Computed values

Formula  Symmetry  Functional  Result
Pr2CuFeO6  P21/c  r2SCAN+U  unit cell volume (20 atoms) 234.6 Å³
HgCd2I6  I-42m  r2SCAN meta-GGA  volume of the unit cell (36 atoms) 2042 Å³; volume per atom 56.72 Å³
Ba2CaAs2  Cmc21  PET-OMat-S (machine-learned potential)  cell volume 733.7 Å³; number of atoms in the cell 20
NiRu  P4/mmm  SevenNet-l3i5 (machine-learned potential)  unit cell volume 24.68 Å³; number of atoms in the cell 2
Zr3AlN  Cmcm  r2SCAN meta-GGA  cell volume V 349.9 Å³; number of formula units Z 4
AgPb4  Ccce  GGA-PBEsol  cell volume V 562.0 Å³; number of atoms in the cell 20
KHgSe  C2/m  PET-MAD-S 1.6+D3(BJ) (machine-learned potential)  unit cell volume (12 atoms) 363.0 Å³; volume per atom 30.25 Å³
ScGaN2  P-3m1  r2SCAN meta-GGA  unit cell volume 125.5 Å³; number of formula units Z 3
Ti2IrNiSi2  Pmn21  GGA-PBEsol  cell volume V 163.3 Å³; number of atoms in the cell 12
BaCa3Al8  P3m1  OFR2  cell volume (12 atoms) 263.9 Å³
SmBi2O4Cl  P4/mmm  GGA-PBE  unit cell volume 141.9 Å³; number of formula units Z 1
In3Ga2P5  P4/mmm  r2SCAN meta-GGA  unit cell volume 208.0 Å³; number of formula units Z 1; volume per atom 20.80 Å³